compound; symmetry; case; lab value; method; remark; result
CdO; P42/mnm, No. 136; -; "CdO (Fm-3m): density = 8.15 g/cm³ (293 K, crystalline); CdO (rocksalt, Fm-3m): cohesive energy = 3.2 eV per atom"; r²SCAN; -; "energy above the convex hull 107 meV per atom; atomization energy per atom 3.10 eV atom⁻¹; crystal density 6.28 g/cm^3"
ZrTa2NbB4; Pmm2; -; -; r²SCAN; -; "reflectivity (450 nm) 44 %; reflectivity (550 nm) 47 %; reflectivity (633 nm) 52 %; reflectivity (650 nm) 53 %"
Hf2TiCoV4Ge4; Amm2; at 10 GPa; -; PBEsol; without LO-TO splitting; top zone-centre optical mode 370 cm^-1
BaPdAlSi2; I-4m2, No. 119; fixed CaPdAlSi2 cell; -; PBEsol; -; intrinsic resistivity at 300 K 14.6 uOhm cm
La2Cu2GeSi; P-6m2, No. 187; -; -; r²SCAN; -; incompressibility 85 GPa
Ni2CrSnO6; R3, No. 146; -; -; HSE06; -; calculated bandgap Eg for a single spin orientation 5.28 eV
MnCuCoAl; F-43m, No. 216; -; -; HSE06; -; volume per atom 13.3 Å^3/atom
HfAu4Zn; C2/m, No. 12; -; -; r²SCAN; -; "single-crystal elastic constant C11 231 GPa; single-crystal elastic constant C12 138 GPa; single-crystal elastic constant C13 120 GPa; single-crystal elastic constant C22 165 GPa; single-crystal elastic constant C23 129 GPa; single-crystal elastic constant C33 175 GPa"
Sc3InS6; R3, No. 146; magnesium-on-indium substitution, under the most favorable growth conditions for the defect; -; r²SCAN with HSE06 band edges; -; formation energy (EF = Eg/2) 0.24 eV
MgBi2; C2/m, No. 12; -; -; r²SCAN+rVV10; -; "degree of current spin polarization (negative when minority-spin dominated) 0.00 %; √⟨v_F²⟩ 9.37 10⁵ m/s; smallest principal plasma frequency 2.94 eV; bulk resistivity times mean free path, ρ0λ 15.7 10⁻¹⁶ Ω m²; resistivity–mean free path product along the most favorable axis 9.0 10⁻¹⁶ Ω m²; (ρλ)_max (worst axis) 44.7 10⁻¹⁶ Ω m²"
BaSrTeSe; R3m, No. 160; -; -; r²SCAN; -; "NLO coefficient d_powder 1.28 pm/V; maximum second-order NLO coefficient d for co-polarized fundamental and SH waves 1.82 pm/V; Miller's rule coefficient Δ 0.018 pm/V"
Ca2MgBi2; Cmc21, No. 36; -; -; r²SCAN + spin-orbit coupling; The undoped crystal's own electrons and holes change the coefficient by 10 μV/K or more up to 10¹⁸ per cm³ at 300 K, up to 10¹⁹ at 600 K and up to 10¹⁹ at 900 K, and the second set's often at heavier doping and lower temperature too. Those values, of which some even have their sign reversed, hang on the gap, and on giving electrons and holes the same relaxation time. r2SCAN usually makes a gap too narrow. HSE06 gives these bands a gap of 0.20 eV; "σ/τ at zero doping and T = 300 K 0.058 ×10¹⁸ per Ω m s; σ/τ at zero doping and T = 600 K 0.60 ×10¹⁸ per Ω m s; σ/τ at zero doping and T = 900 K 1.6 ×10¹⁸ per Ω m s"